Computed values

SrWO4 (strontium tungstate) [P4/nbm]
functional: r2SCAN
net magnetic moment: 0.00 μB per formula unit

Sc7Au2Te2 [Imm2]
functional: r2SCAN
net magnetic moment: 0.00 μB per formula unit

BiAsTeS2 [R3m]
functional: r2SCAN+rVV10
net moment per formula unit: 0.00 μB

MnFeSe2 [P-4m2]
functional: LDA
remark: other calculations of this phase find no net moment
net moment per formula unit: 1.64 μB

FeIr3 [P4/mmm]
functional: LDA (VWN)
net magnetic moment: 0.00 μB per formula unit

Tl2BaHgSe4 [I222]
functional: r2SCAN+rVV10
net magnetic moment: 0.00 μB per formula unit

BaCu2In3 [P6/mmm]
functional: PBEsol
total magnetic moment: 0.00 μB per formula unit

Ru2Co2Ag [I4mm]
functional: MGGAC
remark: doubtful; another spin order may be lower
net magnetic moment per formula unit: 4.07 μB

Ba2As2O7 [P-1]
functional: r2SCAN
magnetic moment: 0.00 μB per formula unit

ScHfN2 [P63/mmc]
functional: r2SCAN
remark: the magnetic order is undecided
net magnetic moment per formula unit: 0.21 μB

In16As15N [I-43m]
functional: r2SCAN+rVV10
total spin moment: 0.00 μB/formula unit

MnNbP2O6 [P1]
functional: r2SCAN+U+rVV10
magnetic moment: 0.00 μB per formula unit

BiOF (bismuth oxyfluoride) [Pnma]
functional: r2SCAN+D4
total spin moment: 0.00 μB/formula unit

Co3Si [Fm-3m]
functional: HISS
magnetic moment per formula unit: 4.86 μB

Ti3CrN4 [Cmmm]
functional: HSE06
remark: doubtful; another spin order may be lower
total spin moment: 1.51 μB per formula unit

Cd7ZnTe8 [F-43m]
functional: r2SCAN+rVV10
magnetic moment: 0.00 μB/formula unit

Zn3WN4 [Pbca]
functional: r2SCAN
total spin moment: 0.00 μB per formula unit

Ag15InSn7TcSe8S16 [P1]
functional: r2SCANh
remark: the magnetic order is undecided
magnetic moment: 5.00 μB per formula unit

CoNi3Ag2 [P2/m]
functional: AM05
remark: another spin order may be lower
net magnetic moment per formula unit: 3.31 μB

Ba2RuFeO6 [P-3m1]
functional: PBE+U
remark: another spin order may be lower
net magnetic moment: 2.0 μB per formula unit

Nd2InNO3 [I4mm]
functional: mTASK
remark: another spin order may be lower
net moment: 6.00 μB per formula unit

Cr2Rh5Pt [I4/mmm]
functional: PBEsol
remark: another spin order may be lower
net moment: 2.81 μB per formula unit

BaHgTe2 [C2/m]
functional: r2SCAN+rVV10
net moment per formula unit: 0.00 μB

Cs2NaRuC6N6 [Fm-3m]
functional: PBEsol
remark: another spin order may be lower
net magnetic moment: 1.00 μB/formula unit